Simulation summary

With r2SCAN+rVV10, we obtain for orthorhombic ScAlN<sub>2</sub>(010) [wurtzite (10-10)] covered by tetragonal MoSi<sub>2</sub>(001) a shortest interfacial contact distance of 1.83 Å and an interface dipole barrier of 3.10 eV.
With r2SCAN+rVV10, we obtain for tetragonal ScVO<sub>4</sub>(101) covered by cubic Pt(111), fit 2 a shortest interfacial contact distance of 2.17 Å and an interface dipole barrier of 1.18 eV.
With r2SCAN+rVV10, we obtain for P3221 SiO2(10-10) on Cmcm BaPdS2(110) a shortest interfacial contact distance of 2.15 Å.
With r2SCAN+rVV10, we obtain for P63/mcm Zr5Al3C(10-10) on R-3c LaAlO3(01-12) a shortest interfacial contact distance of 1.76 Å.
With r2SCAN+rVV10, we obtain for orthorhombic Pd<sub>3</sub>Te<sub>2</sub>(021) covered by trigonal Sb<sub>2</sub>Te(0001) a shortest interfacial contact distance of 2.60 Å.
With r2SCAN+rVV10, we obtain for orthorhombic AuSn<sub>4</sub>(010) covered by hexagonal AuSn(10-11) a shortest interfacial contact distance of 2.74 Å.
With r2SCAN+rVV10, we obtain for cubic GaP(110) covered by cubic LaPb<sub>3</sub>(110) a shortest interfacial contact distance of 2.90 Å and an interface dipole barrier of -1.60 eV.
With r2SCAN+rVV10, we obtain for Pm-3m RuAl(100) on P-43m Cu3VSe4(100) a shortest interfacial contact distance of 2.36 Å and an interface dipole barrier of -0.82 eV.
With r2SCAN+rVV10, we obtain for cubic HgF<sub>2</sub>(111) covered by hexagonal NbSe<sub>2</sub>(0001) a shortest interfacial contact distance of 2.87 Å and an interface dipole barrier of -0.843 eV.
Calculations on trigonal HfS<sub>2</sub>(0001) covered by cubic HfRu(110) with r2SCAN+rVV10 yield a shortest interfacial contact distance of 2.36 Å and an interface dipole barrier of -0.632 eV.
Calculations on rhombohedral GeSb<sub>2</sub>Te<sub>4</sub>(0001) covered by tetragonal MoO<sub>2</sub>(101) with r2SCAN+rVV10 yield a shortest interfacial contact distance of 2.80 Å.
Calculations on F-43m InAs(100) on F-43m GaSb(100), fit 2 with r2SCAN+rVV10 yield a shortest interfacial contact distance of 2.50 Å.
With r2SCAN+rVV10, we obtain for orthorhombic BaCO<sub>3</sub>(101) covered by cubic YZn(100) a shortest interfacial contact distance of 2.37 Å and an interface dipole barrier of 2.38 eV.
With r2SCAN+rVV10, we obtain for Im-3m Cr(100) on Fm-3m PbSe(100) a shortest interfacial contact distance of 2.58 Å.
Calculations on orthorhombic Sb<sub>2</sub>Se<sub>3</sub>(100) covered by cubic GaSb(100) with r2SCAN+rVV10 yield a shortest interfacial contact distance of 2.46 Å.
Calculations on hexagonal Ba<sub>4</sub>Ta<sub>2</sub>O<sub>9</sub>(0001) covered by tetragonal Ni<sub>3</sub>P(110) with r2SCAN+rVV10 yield a shortest interfacial contact distance of 2.99 Å and an interface dipole barrier of 1.43 eV.